monoclinic Hf2Cu7 in C2/m, monoclinic by r²SCAN -> mean atoms-in-molecules (AIM) charge on Hf 1.61 e, mean atoms-in-molecules (AIM) charge on Cu -0.46 e
ZrPdGe in Pnma, electrons by HSE06 + spin-orbit coupling -> Seebeck coefficient α for a doping density of 1e+18/cm³ at 900 K -18 μV/K, Seebeck coefficient α for a doping density of 1e+19/cm³ at 900 K -20 μV/K, Seebeck coefficient α for a doping density of 1e+20/cm³ at 900 K -32 μV/K, Seebeck coefficient α for a doping density of 1e+21/cm³ at 900 K -70 μV/K